DFT results

monoclinic ZrO$_2$ (P2$_1$/c, #14), pair made of an Y dopant on a Zr site and a Mg dopant on a Zr site; HSE06 (remark: the host may rearrange around Mg_Zr(+1)); binding energy (positive if they attract) (Mg_Zr(+1) + Y_Zr(-1) → Mg_Zr–Y_Zr(0)) 0.64 eV
wurtzite AlN (P63mc), Li on Al's site next to Y on Al's site; r2SCAN; binding energy (positive if they attract) (Li_Al(-1) + Y_Al(0) → Li_Al–Y_Al(-1)) 0.31 eV; binding energy (positive if they attract) (Li_Al(-2) + Y_Al(0) → Li_Al–Y_Al(-2)) 0.18 eV
diamond cubic Si (Fd-3m, #227), pair made of a substitutional Sb dopant and a substitutional Ga dopant; HSE06; binding energy (positive if they attract) (Fermi level at the valence band's top) 0.64 eV; binding energy (positive if they attract) (Fermi level at mid-gap) 0.64 eV; binding energy (positive if they attract) (Fermi level at the conduction band's bottom) 0.64 eV; binding energy (positive if they attract) (between neutral defects) 1.78 eV
cubic BN, pair made of a Si dopant on a B site and a S dopant on a N site; HSE06; binding energy (positive if they attract) (Fermi level at the valence band's top) -2.12 eV; binding energy (positive if they attract) (Fermi level at mid-gap) -2.12 eV; binding energy (positive if they attract) (Fermi level at the conduction band's bottom) 0.44 eV; binding energy (positive if they attract) (between neutral defects) 0.53 eV
CaF$_2$ (Fm-3m, #225), pair made of an Y dopant on a Ca site and a La dopant on a Ca site; HSE06 (remark: the host may rearrange around La_Ca–Y_Ca(0); the host may rearrange around La_Ca(-1)); binding energy (positive if they attract) (La_Ca(-1) + Y_Ca(+1) → La_Ca–Y_Ca(0)) 0.97 eV
alpha-quartz GeO$_2$, pair made of the H interstitial and a N dopant on an O site; HSE06; binding energy (positive if they attract) (Fermi level at mid-gap) 2.04 eV; binding energy (positive if they attract) (between neutral defects) 4.46 eV
wurtzite BeO (P63mc), F on O's site next to a vacancy of Be; HSE06; binding energy (positive if they attract) (F_O(+1) + v_Be(+1) → F_O–v_Be(+2)) 0.25 eV; binding energy (positive if they attract) (F_O(+1) + v_Be(0) → F_O–v_Be(+1)) 1.23 eV; binding energy (positive if they attract) (F_O(+1) + v_Be(-1) → F_O–v_Be(0)) 1.84 eV; binding energy (positive if they attract) (F_O(+1) + v_Be(-2) → F_O–v_Be(-1)) 2.44 eV; binding energy (positive if they attract) (F_O(-1) + v_Be(-2) → F_O–v_Be(-3)) -0.19 eV
zinc-blende GaAs, pair made of a Sn dopant on a Ga site and an In dopant on a Ga site; HSE06; binding energy (positive if they attract) (In_Ga(0) + Sn_Ga(+1) → In_Ga–Sn_Ga(+1)) -0.01 eV
C (Fd-3m, #227), pair made of the H interstitial and a substitutional As dopant; r2SCAN; binding energy (positive if they attract) (As_C(+1) + H_i(0) → As_C–H_i(+1)) -0.31 eV; binding energy (positive if they attract) (As_C(+1) + H_i(-1) → As_C–H_i(0)) 0.96 eV
wurtzite GaN, pair made of a Zn dopant on a Ga site and a Ge dopant on a Ga site; HSE06; binding energy (positive if they attract) (Ge_Ga(+1) + Zn_Ga(-1) → Ge_Ga–Zn_Ga(0)) 0.52 eV
beta-Ga2O3 (C2/m), Be on Ga's site next to interstitial Li; r2SCAN; binding energy (positive if they attract) (Be_Ga(0) + Li_i(+1) → Be_Ga–Li_i(+1)) 0.46 eV; binding energy (positive if they attract) (Be_Ga(-1) + Li_i(+1) → Be_Ga–Li_i(0)) 1.10 eV
hexagonal La2O3 (P-3m1), N on O's site next to a vacancy of La; r2SCAN (remark: the host may rearrange around N_O(+3); N_O(+3) may not be converged; the host may rearrange around v_La(-1)); binding energy (positive if they attract) (N_O(+3) + v_La(-1) → N_O–v_La(+2)) 4.75 eV
HfZrO4 (Pc), Ga on Hf's site next to La on Hf's site, an ordered alloy; HSE06; binding energy (positive if they attract) (Fermi level at mid-gap) 0.11 eV
zircon-type HfSiO$_4$, pair made of a Hf vacancy and a Ti dopant on a Hf site; PBE0; binding energy (positive if they attract) (Ti_Hf(0) + v_Hf(0) → Ti_Hf–v_Hf(0)) 0.69 eV; binding energy (positive if they attract) (Ti_Hf(0) + v_Hf(-2) → Ti_Hf–v_Hf(-2)) 0.62 eV
diamond-cubic Ge (Fd-3m, #227), pair made of the H interstitial and a monovacancy; HSE06; binding energy (positive if they attract) (Fermi level at the valence band's top) 1.59 eV; binding energy (positive if they attract) (Fermi level at mid-gap) 1.93 eV; binding energy (positive if they attract) (Fermi level at the conduction band's bottom) 1.63 eV; binding energy (positive if they attract) (between neutral defects) 2.26 eV